1. LuMnFe₂Be₂ in Cmmm: phonons alone in PBEsol, with the spins held in order, at 300 K phonon-limited resistivity at 300 K 36.91 μΩ cm, phonon-limited mean free path of electrons at 300 K 3.4 nm